DFT results

[PBEsol] Pd2Ni (I4/mmm), (001) surface, 10.9 Å film: work function = 5.1 eV
[HSE03+SOC] AuMoZr2 (P4/mmm), (110) slab, film 4.8 angstroms in thickness: work function = 4.0 eV
[r²SCAN] ScFe2 (Fd-3m), (110) surface, ending in Fe over ScFe: work function = 3.8 eV
[HSE06] CCrGeMn2 (I4/mcm), (100) slab, film 10.4 angstroms in thickness (remark: doubtful): work function = 3.6 eV
[r²SCAN] OsTe2Th3 (C2/m), (001) slab: work function = 4.4 eV
[r²SCAN] CuAl2-type diiron boride, (312) slab: work function = 4.4 eV [observed: Fe2B (I4/mcm): work function 3.3 eV]
[r²SCAN] Sn2Zr (Fddd), (111) slab: work function = 4.2 eV
[r²SCAN] Fe13Si2 (P-1), (-111) slab: work function = 4.2 eV
[PBEsol+SOC] Al3Cr (P63/mmc), (0001) slab, film 4.5 angstroms in thickness: work function = 4.4 eV
[r²SCAN] CrNb4Si3 (I4/mcm), (310) slab: work function = 4.3 eV
[r²SCAN] TmRh3C (Pm-3m), (111) surface, ending in TmRh3 over C: work function = 4.6 eV
[r²SCAN+rVV10] Sb8Te9 (R-3m), (0001) slab, Te-terminated, with Sb, Te, Sb, Te and Sb beneath: work function = 4.4 eV
[r²SCAN] Rh7Si4Zr3 (C2/m), (001) slab, Si-terminated, with RhSi beneath: work function = 4.9 eV
[r²SCAN] CrRh (P4/mmm), (110) slab, film 7.4 angstroms in thickness: work function = 4.5 eV
[r²SCAN] Ag3Ga4InLa2 (P-4m2), (001) slab, La-terminated, with Ga beneath: work function = 2.4 eV
[r²SCAN+rVV10] As3Y4 (R-3m), (01-18) slab: work function = 3.4 eV
[r²SCAN] AgGaSr (P-6m2), (10-10) slab, terminated by half a layer of Sr, with Ga beneath: work function = 2.2 eV
[BEEF-vdW] Ag2AlBa, (11-20)-oriented film, slab thickness of about 11 Å, surface indexed in the ordered cell: work function = 3.5 eV
[r²SCAN] Ga8Al3 (C2/m), (100) surface, 12.8 Å film: work function = 4.4 eV
[r²SCAN+rVV10] Cu2HgSnTe2Se2 (C2), (110) surface, ending in Hg over Te: work function = 5.1 eV
[r²SCAN] Ca3Ge5La2 (Cmcm), (010) slab: work function = 2.1 eV
[r²SCAN] HfVP (Pnma), (112) surface: work function = 3.9 eV
[HSE06] AgAsS (Pnma), (001) slab, film 5.9 angstroms in thickness (remark: doubtful: the k-mesh, or the interpolation on it, may be too coarse): work function = 4.5 eV
[r²SCAN] C2N5Ti8 (P41212), (100) slab: work function = 3.1 eV